Calculated properties

When Mg2STe (space group No. 156) is calculated with DFT (PBEsol), the cell volume (4 atoms) is 110.0 Å³. We ran DFT (PBEsol) on B2NAs (space group Pm) and found that its volume of the conventional unit cell (12 atoms) is 121.5 Å³. We ran r²SCAN+rVV10 on YRe2SiC (space group Cmcm) and found that its volume of the conventional unit cell (20 atoms) is 308.0 Å³. We ran MACE-MPA-0 (machine-learned potential) on titanium aluminum carbide 312 MAX phase and found that its cell volume (Z = 2) is 152.3 Å³ and its volume per atom is 12.69 Å³. When potassium hexachlorostannate(IV) (space group No. 225) is calculated with DFT-LDA, the conventional cell volume is 891.1 Å³, the number of atoms in the cell is 36 and the volume per atom is 24.75 Å³. When Ce3Pd3Bi4 (space group No. 220) is calculated with DFT (PBEsol), the unit cell volume (Z = 4) is 968.8 Å³. We ran DFT (r2SCAN) on Y3Mg3IrCu2 (space group P-62m) and found that its unit cell volume is 191.4 Å³ and its number of formula units Z is 1. When Zr2Au4ZnAl (space group No. 164) is calculated with DFT (PBEsol), the volume of the conventional unit cell (8 atoms) is 144.4 Å³. When Hf2PtNiGe2 (space group P-4m2) is calculated with DFT (PBEsol), the unit cell volume (6 atoms) is 106.0 Å³. We ran DFT (PBEsol) on ThHf2O6 (space group No. 162) and found that its unit cell volume is 125.3 Å³ and its number of atoms in the cell is 9. When Al5B2P7 (space group No. 160) is calculated with DFT (PBEsol), the cell volume V (hexagonal axes, Z = 3) is 752.2 Å³ and the volume per atom is 17.91 Å³. When MgCd2Zn2O5 (space group No. 8) is calculated with HISS, the cell volume is 265.0 Å³ and the number of formula units Z is 2. When nickel monoaluminide (space group No. 166) is calculated with r²SCAN+rVV10, the unit-cell volume (hexagonal axes, Z = 3) is 72.71 Å³ and the volume per atom is 12.12 Å³. We ran PET-OMat-S (machine-learned potential) on In4Al2P3As3 (space group No. 8) and found that its unit cell volume (Z = 2) is 622.1 Å³ and its volume per atom is 25.92 Å³. We ran PET-OMat-S (machine-learned potential) on Ta2W2Cu (space group No. 139) and found that its unit cell volume is 162.0 Å³ and its number of atoms in the cell is 10. We ran r²SCAN0 on Ca2HgP2 (space group No. 139) and found that its volume of the unit cell is 273.4 Å³ and its number of formula units Z is 2. We ran DFT (r2SCAN) on ScPtSi3 (space group No. 65) and found that its unit-cell volume is 338.0 Å³, its number of formula units Z is 4 and its volume per atom is 16.90 Å³. When Al4SbTe3 (space group No. 139) is calculated with DFT (PBEsol), the volume of the conventional unit cell is 382.5 Å³, the number of formula units Z is 2 and the volume per atom is 23.91 Å³. We ran DFT (PBEsol) on Ti7WO16 (space group No. 1) (remark: doubtful) and found that its volume of the unit cell (Z = 1) is 232.1 Å³ and its volume per atom is 9.671 Å³. We ran DFT (PBE) on In2Ga4As5N (space group No. 8) and found that its cell volume is 556.2 Å³ and its number of formula units Z is 2. We ran DFT (r2SCAN) on CeYN2 (space group No. 166) and found that its volume of the conventional unit cell (hexagonal axes, Z = 6) is 371.8 Å³. We ran PET-OMat-S (machine-learned potential) on NaLiMgSe2 (space group No. 156) and found that its unit-cell volume (Z = 1) is 114.3 Å³. We ran SevenNet-l3i5 (machine-learned potential) on TiAgZnAl (space group F-43m) and found that its cell volume (16 atoms) is 259.1 Å³. When Ge5SnSe4Te2 (space group No. 25) is calculated with DFT (PBEsol), the volume of the unit cell (12 atoms) is 283.4 Å³ and the volume per atom is 23.62 Å³. When ScBiS2 (space group No. 15) is calculated with DFT (PBEsol), the conventional cell volume (Z = 4) is 382.4 Å³ and the volume per atom is 23.90 Å³. We ran PET-OMAD-S (machine-learned potential) on sinoite (disilicon dinitride oxide) and found that its volume of the conventional unit cell (Z = 4) is 239.9 Å³. When SnSb2Te4 (space group No. 12) is calculated with rev-vdW-DF2, the unit cell volume is 458.3 Å³ and the number of formula units Z is 2. When BaSbO3 (space group C2/m) is calculated with MACE-MPA-0 (machine-learned potential), the cell volume is 319.2 Å³, the number of formula units Z is 4 and the volume per atom is 15.96 Å³. We ran DFT (PBEsol) on CsNaLiNiO2 (space group No. 119) and found that its volume of the conventional unit cell is 191.1 Å³, its number of formula units Z is 2 and its volume per atom is 15.93 Å³. We ran DFT (PBEsol) on thortveitite (Sc2Si2O7) (space group C2/m) and found that its unit cell volume is 253.0 Å³ and its number of atoms in the cell is 22. We ran PET-OMat-S (machine-learned potential) on Sc2ZrZnCu2Al3 (space group No. 38) and found that its unit-cell volume is 308.5 Å³, its number of formula units Z is 2 and its volume per atom is 17.14 Å³. We ran DFT (r2SCAN) on Li4Mg2HfZr3N8 (space group R-3m) and found that its unit cell volume (hexagonal axes) is 1150 Å³ and its number of atoms in the cell is 108.